{"formula": "orthorhombic LaLu₂S₆Sc", "sg": "#31", "xc": "PET-OMAD-S (machine-learned potential)", "unit-cell volume (20 atoms) [Å³]": 443.1}
{"formula": "LaNiB", "sg": "C2/m", "xc": "DFT-r2SCAN", "volume of the unit cell [Å³]": 187.3, "number of atoms in the cell": 12}
{"formula": "monoclinic ClHfS₂Tl", "sg": "#11", "xc": "PET-OMAD-S (machine-learned potential)", "unit cell volume [Å³]": 255.0, "number of formula units Z": 2}
{"formula": "orthorhombic O₃S", "sg": "#52", "xc": "DFT-PBEsol", "volume of the unit cell [Å³]": 136.0, "number of formula units Z": 4, "volume per atom [Å³]": 8.497}
{"formula": "trigonal AlCo₃Na₂Ni₂O₁₂", "sg": "#157", "xc": "DFT-r2SCAN", "volume of the conventional unit cell (Z = 1) [Å³]": 202.8}
{"formula": "monoclinic MoO₂₈Sc₈Si₇", "sg": "#8", "xc": "r2SCAN0", "cell volume V [Å³]": 1023, "number of formula units Z": 2}
{"formula": "tetragonal Au₂BrK₃", "sg": "#123", "xc": "DFT-PBEsol", "volume of the conventional unit cell (Z = 1) [Å³]": 178.6}
{"formula": "tetragonal N₂TiZn", "sg": "#122", "xc": "DFT (LDA)", "volume of the conventional unit cell [Å³]": 184.5, "number of atoms in the cell": 16}
{"formula": "tetragonal AgCsMgTe₂", "sg": "#119", "xc": "DFT (LDA)", "cell volume (Z = 2) [Å³]": 306.5, "volume per atom [Å³]": 30.65}
{"formula": "Y3IrNi2Al3", "sg": "P-62m", "xc": "PET-OMat-S (machine-learned potential)", "conventional cell volume (9 atoms) [Å³]": 168.4, "volume per atom [Å³]": 18.71}
{"formula": "Hf2ZrTiO8", "sg": "Pm", "xc": "PET-MAD-S 1.6 (machine-learned potential)", "conventional cell volume [Å³]": 237.4, "number of formula units Z": 1, "volume per atom [Å³]": 19.78}
{"formula": "tetragonal CrFe₅In₂", "sg": "#139", "xc": "DFT-r2SCAN", "remark": "doubtful", "conventional cell volume (Z = 2) [Å³]": 232.5}
{"formula": "trigonal I₂Sr", "sg": "#164", "xc": "vdW-DF3-opt2", "unit cell volume (3 atoms) [Å³]": 133.0, "volume per atom [Å³]": 44.33}
{"formula": "monoclinic Au₄Fe₃Ni", "sg": "#10", "xc": "DFT (LDA)", "unit cell volume [Å³]": 110.8, "number of formula units Z": 1}
{"formula": "trigonal CdCl₆Pb₂", "sg": "#162", "xc": "DFT (LDA)", "conventional cell volume [Å³]": 233.8, "number of atoms in the cell": 9, "volume per atom [Å³]": 25.97}
{"formula": "trigonal LiNaSe₂Sr", "sg": "#156", "xc": "DFT-r2SCAN", "unit cell volume [Å³]": 128.8, "number of formula units Z": 1, "volume per atom [Å³]": 25.77}